Computed values

Fd-3m LaRu2(100) on Pnma Sb2Se3(100) was studied in r2SCAN+rVV10, where its smallest cross-interface atomic separation equals 2.43 Å and its interface dipole barrier equals -1.60 eV.

amorphous (ZrO2)0.79(SiO2)0.21 was studied in r2SCAN+rVV10 (remark: a learned potential made the glass), where its dens. equals 4.884 g cm⁻³, its elastic modulus equals 120.077 GPa, its average coordination number of the cations equals 5.930, its average bond length d_avg equals 2.063 Å and its formation energy per atom equals -3.494 eV atom⁻¹.

Within DFT-PBEsol, Nb11Os (Immm, no. 71) (at 3 gigapascals) is found to have a minimum optical phonon frequency ω_min at the Γ point (imaginary modes negative) of 117.2 cm⁻¹.

Within BEEF-vdW, L12 PtPd3 (Pm-3m) is found to have a volume per atom of 15.7 A^3/atom.

Within r2SCAN+U, Y4CoCr3O12 (P-1, no. 2) (temp. 300 K) is found to have a third-order anharmonic force in classically sampled thermal configurations as a percent of the harmonic force of 14, a Γ_4ph as a percentage of Γ_total for heat-carrying phonons of 5 and a wave-like tunneling share of κ_L in percent of 4.

Within DFT-r2SCAN, HfZr2N3 (P21/m, no. 11) is found to have a formation energy per atom of -1.93 eV atom⁻¹.

Au7Al (Fm-3m, no. 225) was studied in DFT-r2SCAN, where its volume per atom equals 17.2 A^3/atom.

NaCuAlF6 (C2/c) was studied in r2SCAN+U, where its formation energy per atom equals -3.03 eV atom⁻¹.

As measured, UCoSn (P-62m) has a band gap of 0 eV (ZrNiAl type, a metal, no gap). UCoSn (P-62m) was studied in DFT-r2SCAN, where its computed band gap equals 0.00 eV.

In the lab, Er2Ge2O7 (P41212) shows a density of 6.99 g/cm³ (directly measured density). tetragonal erbium pyrogermanate was studied in DFT-r2SCAN (remark: 4f levels left out), where its E above hull equals 16 meV/atom and its crystallographic density D_x equals 7.00 g cm⁻³.

ZrTaPt8 (Cmmm) was studied in DFT-r2SCAN, where its density of states within about 0.2 eV of the Fermi energy equals 0.959 states/eV per atom.

LiAgIrF6 (C2/c) was studied in DFT-r2SCAN, where its valence-band effective DOS at 300 K equals 6.1e+19 cm⁻³, its spacing between the uppermost valence band and the next one of like spin equals 0.13 eV and its ΔE to VB top of opposite spin equals 0.19 eV.